When AlInSb₂ (Pmm2, #25) is calculated with PBEsol, the unit cell volume is 382.2 Å³, the number of formula units Z is 3 and the volume per atom is 31.85 Å³.
We ran PBEsol on Ti₇PdGe₄ (P-3m1, #164) and found that its unit cell volume (Z = 1) is 182.6 Å³.
We ran r²SCAN+D3(BJ) on Al and found that its unit cell volume (4 atoms) is 62.63 Å³.
When Au2AgGa (I4/mmm) is calculated with PBEsol, the cell volume is 132.9 Å³ and the number of atoms in the cell is 8.
When Co₅NaO₃F₅ (Cm, #8) is calculated with SevenNet-0 (machine-learned potential) (remark: not the ground state), the unit cell volume is 340.9 Å³ and the number of atoms in the cell is 28.
We ran non-SCC DFTB (tight binding) on SiO2 (P213) and found that its volume of the conventional unit cell (Z = 8) is 338.9 Å³.
We ran HSE06 on AuPt₅ (Cmmm, #65) and found that its cell volume (Z = 2) is 186.1 Å³.
We ran PW91 on AlGaAsSb (R3m, #160) and found that its cell volume V (hexagonal axes, 12 atoms) is 319.6 Å³.